DFT results

Formula; Space group; Theory; Result
Au2Cu2TiS4; I-42m; r2SCAN; "unit-cell volume 349.7 Å³; number of atoms in the cell 18"
Sc3BC3; P4/mmm; r2SCAN; cell volume (7 atoms) 86.27 Å³
AlPbO3; P-31m; MACE-MPA-0 (machine-learned potential); "unit-cell volume 163.0 Å³; number of formula units Z 2; volume per atom 16.30 Å³"
YAl; Cmcm; r2SCAN+rVV10; "cell volume (Z = 4) 196.6 Å³; volume per atom 24.58 Å³"
Pb2CdSnS4; Pmm2; SCAN; "volume of the conventional unit cell 195.6 Å³; number of atoms in the cell 8"
Ag2InGaSeTe3; P1; MS0; unit cell volume (8 atoms) 242.9 Å³
Ga3AlP3Sb; P3m1; LDA; "unit cell volume 175.6 Å³; number of formula units Z 1; volume per atom 21.96 Å³"
ScHf3Nb2; P-62m; rMS-RPBEl; unit cell volume (6 atoms) 126.0 Å³